r²SCAN+rVV10 predicts that 3R-tantalum carbosulfide has an interlayer sliding barrier of 2.13 meV/Å^2. GGA-PBE gives RuCuAl₄ [I422, no. 97] a density of states within about 0.2 eV of the Fermi energy of 0.489 states/eV per atom.